According to DFT (r2SCAN), CsDyS2 [P63/mmc] (remark: other calculations of this phase find no net moment) has a total spin moment of 5.0 μB per formula unit.
At the r²SCAN+rVV10 level, Lu2Ni2I (lutetium nickel iodide) [P63/mmc] shows a total spin moment of 0.00 μB per formula unit.
At the r²SCAN+rVV10 level, Tl2HgGeTe4 [I-42m] shows a total spin moment per formula unit of 0.00 μB.
At the r²SCAN+U level, Li2VCl4 (lithium vanadium chloride) [Cmmm] shows a net moment per formula unit of 0.00 μB.
According to r²SCAN+rVV10, CuMgInTe3 (copper magnesium indium telluride) [C2221] has a net magnetisation per formula unit of 0.00 μB.
According to DFT (r2SCAN), LiCaPtSn intermetallic [F-43m] has a magnetic moment of 0.00 μB/formula unit.
According to DFT (r2SCAN), osarsite (OsAsS) [P21/c] has a net magnetic moment of 0.00 μB per formula unit.
At the r²SCAN+rVV10 level, MgHgTe2 [P-4m2] shows a net moment per formula unit of 0.00 μB.
At the r²SCAN+rVV10 level, Y6C3Te2 [C2/m] (remark: the magnetic order is undecided) shows a magnetic moment per formula unit of 1.22 μB.
According to DFT-PBEsol, MnPt4Co2Ni2 intermetallic [Immm] (remark: another spin order may be lower) has a total spin moment per formula unit of 8.98 μB.
At the HSE03 level, Sr2GeReO6 [P-3m1] (remark: not the ground state) shows a magnetic moment of 3.0 μB per formula unit.
According to LAK, Ti3VO8 (titanium vanadium oxide) [C2/m] (remark: another spin order may be lower) has a net magnetic moment of 1.00 μB per formula unit.
According to hybrid DFT (HSE06), CaMnCl4 (calcium manganese chloride) [P2/m] (remark: other calculations of this phase find no net moment) has a magnetic moment of 5.00 μB/formula unit.
At the r²SCAN+U level, Sr2CoTeO6 [R-3] shows a magnetic moment of 0.00 μB per formula unit.
According to DFT (r2SCAN), GaBr2O4(ClO2) [P1] has a magnetic moment of 0.00 μB per formula unit.
At the DFT (LDA) level, Ta4CrC5 [R-3m] shows a net magnetic moment of 0.00 μB per formula unit.
According to DFT (r2SCAN), LuHfB4 (lutetium hafnium boride) [P6/mmm] has a net magnetic moment of 0.00 μB per formula unit.
According to DFT (r2SCAN), V4WSi3 [I4/mcm] has a net magnetic moment of 0.00 μB per formula unit.
At the vdW-DF-cx level, AlTe [R-3m] shows a total spin moment of 0.00 μB per formula unit.
At the DFT (r2SCAN) level, LaY2Co6 [P6/mmm] shows a net magnetisation per formula unit of 0.00 μB.
According to DFT (r2SCAN), Tb5CoBi2 intermetallic [Pnma] (remark: 4f moments left out; the magnetic order is undecided) has a magnetic moment of 0.31 μB/formula unit.
According to DFT (r2SCAN), CoCd3O4 (cobalt cadmium oxide) [Pmmm] has a net magnetisation per formula unit of 0.00 μB.
According to DFT (r2SCAN), Na2TcPb intermetallic [P4/nmm] has a total spin moment of 0.00 μB per formula unit.
At the DFT (r2SCAN) level, Y2ZrGe2 [P4/mbm] shows a total magnetic moment per formula unit of 0.00 μB.